Compound & Space group & System & Method & Result \\
\hline
VTaN & P-3m1 & - & DFT (PBEsol) & wavenumber of the lowest-lying optical phonon at the Brillouin zone centre (negative if imaginary) 74.72 cm-1; ab-plane electron-phonon resistivity at 300 K 21.33 uOhm cm; phonon-limited resistivity along the c axis at 300 K 20.74 uOhm cm; electron-phonon interaction constant lambda 0.464; mean free path of electrons at 300 K 5.166 nm \\
Cd3Hg3Se5Te & P3m1 & -1.5% biaxial strain in the (10-10) plane, other dimensions held & PET-OMat-S (machine-learned potential) & wavenumber of the lowest-lying optical phonon at the Brillouin zone centre (negative if imaginary) 14.51 cm-1 \\
Pd6Ge2Si & P-6 & - & MACE-MPA-0 (machine-learned potential) & wavenumber of the lowest-lying optical phonon at the Brillouin zone centre (negative if imaginary) 29.46 cm-1 \\
Co8Pd & I4/mmm & - & EAM (force field) & wavenumber of the lowest-lying optical phonon at the Brillouin zone centre (negative if imaginary) 140.8 cm-1 \\
HfSb2 & P4/nmm & +6.75% shear strain between [110] and [001] & r2SCAN meta-GGA & wavenumber of the lowest-lying optical phonon at the Brillouin zone centre (negative if imaginary) 60.48 cm-1 \\
Hg4STe3 & R3m & - & PET-OMat-S (machine-learned potential) & wavenumber of the lowest-lying optical phonon at the Brillouin zone centre (negative if imaginary) 17.74 cm-1 \\
Ca4MgTe5 & Immm & +1% biaxial strain in the (001) plane & DFT (PBEsol) & wavenumber of the lowest-lying optical phonon at the Brillouin zone centre (negative if imaginary) 16.76 cm-1; mean high-frequency relative permittivity 7.202; directionally averaged long-wavelength refractive index 2.684 \\
IrAg2In3 & P2/m & - & DFT (PBEsol) & wavenumber of the lowest-lying optical phonon at the Brillouin zone centre (negative if imaginary) 45.62 cm-1 \\